Computed values

Crystal; Symmetry; Method; Result; expt.
Cu₁₅Zn₄Ge; P4/mmm; r²SCAN; "per-atom electron population of the occupied Ge(4p) states 3.5; occupied Ge 4p band center relative to the Fermi level -4.28 eV"; -
ZnS; P3m1; HSE; "high-frequency dielectric constant 5.13; real part of the refractive index 2.27; optical birefringence 0.006; sub-gap reflectivity R 0.150; electronic polarizability α_e 5.41 Å³ per formula unit"; "ZnS (sphalerite, F-43m): refractive index 2.37 (at 589 nm, mineral); ZnS (wurtzite, P63mc): size of the birefringence 0.02; ZnS (zincblende, F-43m): electronic permittivity 5.14"